First-principles data

* PdCo$_3$Si$_4$ (space group R3, rhombohedral): GFN1-xTB (tight binding) unit-cell volume (hexagonal axes, Z = 3) 294.9 Å³
* CsMgH$_3$ (space group R$\bar{3}$m, rhombohedral): r²SCAN unit-cell volume (hexagonal axes, 45 atoms) 748.3 Å³
* Heusler VNi$_2$Sn: MACE-MPA-0 (machine-learned potential) unit-cell volume 221.2 Å³, number of formula units Z 4, volume per atom 13.83 Å³
* LaCuO$_3$ (space group Ama2, orthorhombic): revPBE0 unit-cell volume (Z = 4) 281.3 Å³
* Tb$_2$Sc$_2$Ge$_2$H$_3$ (space group I4/mmm, tetragonal): r²SCAN unit-cell volume 280.8 Å³, number of atoms in the cell 18, volume per atom 15.60 Å³
* Zr2FeNi3 (space group R-3m): optB86b-vdW unit-cell volume (hexagonal axes) 246.8 Å³, number of atoms in the cell 18
* C10H6Br2AgI4N2 (space group P-1): r²SCAN+D3(BJ) unit-cell volume (Z = 1) 456.9 Å³
* Ti2HgI2Br2 (space group C2/m): BEEF-vdW (remark: doubtful: it relaxed to a cell whose proportions differ from the given one's by over 8%) unit-cell volume 485.5 Å³, number of atoms in the cell 14
* RbAuPo (space group P6$_3$/mmc, hexagonal): LDA unit-cell volume 200.5 Å³, number of formula units Z 2
* Zn(H$_2$PO$_2$)$_2$·H$_2$O (space group P2$_1$/c, monoclinic): r²SCAN unit-cell volume 575.1 Å³, number of atoms in the cell 56
* V$_3$WO$_8$ (space group P1, triclinic): PBE unit-cell volume 118.2 Å³, number of atoms in the cell 12
* MgHf5N6 (space group C2/m): PBEsol unit-cell volume 269.3 Å³, number of atoms in the cell 24
* Cs$_3$RbBr$_4$ (space group Im$\bar{3}$m, cubic): rev-vdW-DF2 unit-cell volume 618.0 Å³, number of atoms in the cell 16, volume per atom 38.63 Å³
* wurtzite magnesium telluride (space group P6$_3$mc, hexagonal): PBEsol (remark: doubtful) unit-cell volume (Z = 2) 133.4 Å³
* TiMo$_3$Se$_2$Te$_6$ (space group P3m1, trigonal): rev-vdW-DF2 unit-cell volume (12 atoms) 293.8 Å³
* ZnInAl (space group P4/nmm, tetragonal): r²SCAN unit-cell volume (6 atoms) 113.8 Å³, volume per atom 18.96 Å³